Calculated properties

Compound, Method, Remark, Result
Pm-3m MgAg(110) on P63/m Si3N4(10-10), r2SCAN+rVV10, this method failed a lab check: work of separation, separation work 1.99 J/m²
film of CsCl-type ErMg(110) on B2 YbIn(110), r2SCAN+rVV10, -, separation work 2.23 J/m²; shortest interatomic distance across the interface 3.18 Å; interfacial contact potential 0.17 eV
film of tetragonal Ga2AsP(001) [zincblende (100)] on orthorhombic Cs2S3(010), r2SCAN+rVV10, -, separation work 0.566 J/m²; shortest interatomic distance across the interface 2.36 Å; interface dipole potential 2.37 eV
film of hexagonal Ti2AlC(0001) on cubic CuBr(110), r2SCAN+rVV10, this method failed a lab check: work of separation, separation work 2.74 J/m²
"film of trigonal SrMg2As2(10-11) on cubic BaO(100), fit 2", r2SCAN+rVV10, -, separation work 0.666 J/m²; shortest interatomic distance across the interface 1.97 Å; interface dipole potential 1.84 eV
film of trigonal BeF2(10-10) on hexagonal MgTe(10-10), r2SCAN+rVV10, -, separation work 0.694 J/m²; shortest interatomic distance across the interface 1.90 Å; interface dipole potential -0.663 eV
Mo(110) on HfN(001) (rock salt structure), r2SCAN+rVV10, -, ideal work of separation (W_sep) 3.69 J/m²; work of adhesion (lesser of the work of separation and twice the metal surface energy) 3.69 J/m²; wetting angle θ 85 °; separation between the metal and substrate slabs 2.32 Å
film of cubic Ca(111) on cubic BAs(111)B, r2SCAN+rVV10, this method failed a lab check: work of separation, separation work 2.24 J/m²